DFT results

HSE06 hybrid DFT predicts that Au3KTe2 [P-3m1] has a theoretical lowest direct bandgap of 1.96 eV, a theoretical Eg (with SOC) of 0.92 eV and a theoretical Eg^dir (with SOC) of 1.71 eV.